Simulation summary

MgTiPt₂Sb₂ (space group I4̄2d) by r²SCAN -> elastic shear modulus 56.2 GPa, E-modulus 147 GPa, Poisson's ratio σ 0.31, theoretical density 9.64 g/cm^3, bulk modulus under hydrostatic loading 127 GPa, universal elastic anisotropy index 0.17